Simulation summary

Rb3MoO3F3 in R3 by DFT-r2SCAN -> unit cell volume (hexagonal axes) 569.4 Å³, number of formula units Z 3, volume per atom 18.98 Å³